Calculations on Cd₃Zn₅S₄Se₄ in P3m1, No. 156 with r2SCAN yield a volume of the conventional unit cell (16 atoms) of 371.9 Å³.
With r2SCAN+rVV10, we obtain for CoNi2P in P63cm a volume of the conventional unit cell of 253.2 Å³ and a number of atoms in the cell of 24.
With LDA, we obtain for gamma titanium monoaluminide a volume of the conventional unit cell of 30.39 Å³, a number of atoms in the cell of 2 and a volume per atom of 15.19 Å³.
Calculations on LiCrSiO₄ in Pnma, No. 62 with HSE06 yield a volume of the conventional unit cell of 267.4 Å³, a number of formula units Z of 4 and a volume per atom of 9.550 Å³.
Calculations on LiTiCoSn in F4̄3m, No. 216 with optPBE-vdW yield a volume of the conventional unit cell of 229.4 Å³ and a number of formula units Z of 4.
Calculations on La₆Mg₂₃Bi in Fm3̄m, No. 225 with r2SCAN yield a volume of the conventional unit cell of 3196 Å³ and a number of formula units Z of 4.
With optPBE-vdW, we obtain for YSc₂C₂ in P3̄m1, No. 164 a volume of the conventional unit cell (5 atoms) of 90.96 Å³.
With LDA, we obtain for Hg₃SSe₂ in P3̄m1, No. 164 a volume of the conventional unit cell of 128.9 Å³ and a number of atoms in the cell of 6.
With PBE+U, we obtain for RbK₂Mn₃F₉ in P6₃/mmc, No. 194 a volume of the conventional unit cell (30 atoms) of 488.7 Å³.
With HSE06, we obtain for calcium carbodiimide (CaCN₂) in R3̄m, No. 166 a volume of the conventional unit cell (hexagonal axes, 12 atoms) of 175.3 Å³ and a volume per atom of 14.61 Å³.
Calculations on TaAsO₅ in Pnma, No. 62 with PBE yield a volume of the conventional unit cell (Z = 4) of 456.7 Å³.
Calculations on HgCd₂Te₃ in Imm2, No. 44 with PBEsol yield a volume of the conventional unit cell (Z = 2) of 412.1 Å³.